Compound & Symmetry & Case & Functional & Remark & Result \\
\hline
Ga₂YLa & Fm3̄m, cubic & - & DFT-r2SCAN & - & λ at the reflectance dip 420 nm; minimum reflectance of the dip 58 % \\
NbPd2Au & Pm & - & DFT-r2SCAN & - & imaginary dielectric function ε2 (interband only) at 0.5 eV 25; imaginary dielectric function ε2 (interband only) at 0.75 eV 23; imaginary dielectric function ε2 (interband only) at 1 eV 24; imaginary dielectric function ε2 (interband only) at 1.25 eV 30; imaginary dielectric function ε2 (interband only) at 1.5 eV 31; imaginary dielectric function ε2 (interband only) at 2 eV 30 \\
CsScS2 & P63/mmc & - & DFT-PBEsol & - & lowest zone-center optical phonon frequency (negative if imaginary) 50.34 cm-1; lattice thermal conductivity (κxx + κyy + κzz)/3 at 300 K 3.911 W/m-K; basal-plane (⊥ c) lattice thermal conductivity at T = 300 K 4.416 W/m-K; lattice thermal conductivity parallel to c (300 K) 2.902 W/m-K; average lattice thermal conductivity of the isotopically pure crystal at 300 K 3.918 W/m-K; direction-averaged optical dielectric constant 6.162 \\
Fe8B3C & P422 & - & DFT-PBEsol & without LO-TO splitting & top zone-centre optical mode 586 cm-1 \\
InMg₂PN₄ & Pmn2₁, orthorhombic & Sn_In defect & r2SCAN with HSE06 band edges & further charges may be stable & number of unpaired spins in charge state +1 0.00; number of unpaired spins in charge state 0 1 \\
ordered Sc₀.₄In₀.₆N & R3m, rhombohedral & - & DFT-HSE06 & - & computed band gap 1.8 eV \\
Ni₄Ag₅ & I4/mmm, tetragonal & - & EAM (force field) & - & K0 104 GPa \\
Ga₄MgO₇ & C2/c, monoclinic & Oᵢ defect, in the growth environment that most promotes this defect & r2SCAN with HSE06 band edges & - & defect formation energy at mid-gap 2.97 eV \\